First-principles data

Experimentally, Mg3TeO6 (R-3) has a density of 4.47 g/cm³ (rhombohedral Mg3TeO6 type, X-ray density). According to GGA-PBE, Mg<sub>3</sub>TeO<sub>6</sub> in #148 has a density ρ of 4.30 g/cm3, a decomposition energy ΔE<sub>d</sub> (compound minus competing phases) of -89 meV atom⁻¹ and a cohesive energy of the solid of 4.66 eV/atom.
According to r2SCAN+rVV10, FeCs<sub>4</sub>S<sub>2</sub>I<sub>2</sub> in #12 has a density ρ of 3.96 g/cm3, a decomposition energy ΔE<sub>d</sub> (compound minus competing phases) of 86 meV atom⁻¹ and a cohesive energy of the solid of 3.25 eV/atom.